r2SCAN meta-GGA run on Ta2Fe3Si (space group P63/mmc) finished: ε_1 at 633 nm = 0.36, ε″(633 nm) = 25
r2SCAN+rVV10 run on RbNaHg2Br6 (space group R-3, #148) finished: mean Bader charge on rubidium atoms = 0.87 e, mean Bader charge on sodium atoms = 0.87 e, mean Bader charge on mercury atoms = 0.78 e, mean Bader charge on bromine atoms = -0.55 e
r2SCAN+rVV10 run on K2Rh2USe6 (space group C2/m, #12) finished: max. atomic-sphere spin moment m_s = 1.87 μ_B
GW (G0W0 from r2SCAN) run on Ag2S3Mo3O16 (space group C2, #5) finished: calculated minimum direct band gap = 4.182 eV